We ran anisotropic Eliashberg theory in r²SCAN on the cesium thorium telluride Cs2Th3Te6 (C2/m) and found that its anisotropic Eliashberg T_c (r2SCAN) is 3.1 K.